DFT results

- YVCo3 (Pmmn): PET-OMat, harmonic, at constant volume, on a structure that the potential relaxed and DFT didn't harmonic heat capacity at 298 K by a learned potential 117.0 J/(mol K)
- V2O3(OH)2 (C2/m): r²SCAN+U+rVV10 isochoric heat capacity (50 K) 14.4 J/(mol K), isochoric heat capacity (100 K) 43.2 J/(mol K), isochoric heat capacity (200 K) 99.9 J/(mol K), isochoric heat capacity (298 K) 136.8 J/(mol K), isochoric heat capacity (600 K) 182.7 J/(mol K), isochoric heat capacity (1000 K) 202.5 J/(mol K)
- RuCo6 (C2/m), +1% biaxial strain in the (100) plane: PBEsol+DMFT electronic heat capacity coefficient γ 64.743 mJ/(mol K²)
- MgPtTaO6 (P4_2nm): DFT (r2SCAN) isochoric heat capacity (50 K) 22.5 J/(mol K), isochoric heat capacity (100 K) 62.1 J/(mol K), isochoric heat capacity (200 K) 129.6 J/(mol K), isochoric heat capacity (298 K) 168.3 J/(mol K), isochoric heat capacity (600 K) 207.0 J/(mol K), isochoric heat capacity (1000 K) 217.8 J/(mol K)